| Crystal | Symmetry | Case | Method | Surface ionization energy [eV] |
|---|---|---|---|---|
| ordered Ba₀.₂₅Sr₀.₇₅O(130) surface | Cmmm, orthorhombic | a half-occupied layer of BaSr termination above O, from the bulk band edges | DFT (r2SCAN) | 2.82 |
| Li7NbO6 | R3 | (11-23) surface, ending in Li over Li and Li, from the bulk band edges | hybrid DFT (HSE06) | 5.59 |
| Re₃S₄Br(010) surface | P2₁/c, monoclinic | S termination above S and ReBr, from the bulk band edges | DFT (r2SCAN) | 6.20 |
| SrMg₂F₆(10-11) surface | P-31m, trigonal | - | DFT (r2SCAN) | 8.43 |
| scheelite-type calcium molybdate(101) surface | I4₁/a, tetragonal | film 4.7 angstroms in thickness | HISS | 8.97 |
| Eu₃As₂S₈(10-11) surface | R-3c, rhombohedral | S termination above As, from the bulk band edges | r²SCAN+rVV10 | 4.74 |
| lithium oxide(10-10) surface | P-62m, hexagonal | - | DFT (r2SCAN) | 2.50 |
| Sr₃Mg₂Cu₂Sb₄(0001) surface | P-3m1, trigonal | Mg termination above Sb, from the bulk band edges | r²SCAN+rVV10 | 3.07 |